{"formula": "chalcopyrite AlCuS₂", "xc": "HISS", "unit cell volume [Å³]": 296.5, "number of formula units Z": 4, "volume per atom [Å³]": 18.53}
{"formula": "ScHfIr₂ intermetallic", "sg": "I4/mmm", "xc": "r2SCAN meta-GGA", "volume of the conventional unit cell [Å³]": 135.8, "number of atoms in the cell": 8}
{"formula": "tantalum tin sulfide (TaSn₂S₆)", "sg": "C2/m", "xc": "rVV10", "conventional cell volume [Å³]": 414.6, "number of formula units Z": 2}
{"formula": "sodium lanthanum sulfide (NaLaS₂)", "sg": "C2", "xc": "r2SCAN meta-GGA", "volume of the unit cell (Z = 6) [Å³]": 611.0}
{"formula": "Ge₃Sb₄", "sg": "R-3m", "xc": "r2SCAN+rVV10", "cell volume V (hexagonal axes) [Å³]": 1184, "number of formula units Z": 6}
{"formula": "Pd4Cu3", "sg": "C2/m", "xc": "r2SCAN meta-GGA", "volume of the unit cell (14 atoms) [Å³]": 193.3}
{"formula": "magnesium cadmium antimonide (Mg₂CdSb₂)", "sg": "P3m1", "xc": "HSE06 hybrid DFT", "cell volume V (5 atoms) [Å³]": 131.9}
{"formula": "potassium bismuth niobium oxide (KBiNb₂O₆)", "sg": "P4mm", "xc": "HSE06 hybrid DFT", "unit-cell volume (10 atoms) [Å³]": 133.0}
{"formula": "Fe₂IrPt intermetallic", "sg": "I4/mmm", "xc": "r2SCAN meta-GGA", "conventional cell volume [Å³]": 108.8, "number of formula units Z": 2}
{"formula": "Cu₂MgSiS₂Se₂", "sg": "Fmm2", "xc": "PET-OMat-S (machine-learned potential)", "volume of the unit cell (32 atoms) [Å³]": 658.7}
{"formula": "GaTlNaKF₆", "sg": "P4₂/mmc", "xc": "r2SCAN meta-GGA", "unit cell volume (Z = 2) [Å³]": 287.0}
{"formula": "ZrCuAl intermetallic", "sg": "P-6m2", "xc": "SCAN", "unit cell volume [Å³]": 100.3, "number of formula units Z": 2}
{"formula": "scandium nitride (Sc₂N)", "sg": "R-3m", "xc": "SCAN+rVV10", "unit cell volume (hexagonal axes) [Å³]": 286.8, "number of formula units Z": 6}
{"formula": "yttrium gallium germanide (YGaGe)", "sg": "P3m1", "xc": "r2SCAN+D3(BJ)-ATM", "unit cell volume (3 atoms) [Å³]": 62.20, "volume per atom [Å³]": 20.73}
{"formula": "In₃SeF₇", "sg": "P3m1", "xc": "PET-MAD-S 1.6+D3(BJ) (machine-learned potential)", "unit cell volume (11 atoms) [Å³]": 228.4, "volume per atom [Å³]": 20.77}
{"formula": "CuIn2AsSe2", "sg": "I-4m2", "xc": "r2SCAN meta-GGA", "cell volume V [Å³]": 310.7, "number of atoms in the cell": 12}
{"formula": "SrAl2SnO6", "sg": "I-42m", "xc": "rigid-ion Morse (force field)", "unit cell volume [Å³]": 208.7, "number of formula units Z": 2}
{"formula": "TiNbCu intermetallic", "sg": "P4/nmm", "xc": "optPBE-vdW", "unit-cell volume [Å³]": 94.82, "number of formula units Z": 2}
{"formula": "lithium copper oxide (LiCuO₂)", "sg": "R-3m", "xc": "r2SCAN+U", "volume of the conventional unit cell (hexagonal axes, 12 atoms) [Å³]": 102.6}
{"formula": "lanthanum cobalt nickel oxide (La₂CoNiO₆)", "sg": "R-3", "xc": "HSEsol", "unit cell volume (hexagonal axes) [Å³]": 329.8, "number of atoms in the cell": 30}
{"formula": "barium beryllium arsenide (Ba₂BeAs₂)", "sg": "Cmc2₁", "xc": "PET-MAD-S 1.6 (machine-learned potential)", "cell volume V (Z = 4) [Å³]": 615.4}
{"formula": "Ti5Ga2C3", "sg": "R-3m", "xc": "r2SCAN meta-GGA", "unit-cell volume (hexagonal axes) [Å³]": 388.2, "number of formula units Z": 3}
{"formula": "CaNaCO₃F", "sg": "P-6m2", "xc": "r2SCAN meta-GGA", "unit-cell volume (Z = 1) [Å³]": 93.40, "volume per atom [Å³]": 13.34}
{"formula": "Bi4As2S3", "sg": "P-3m1", "xc": "r2SCAN+rVV10", "cell volume (Z = 8) [Å³]": 1948}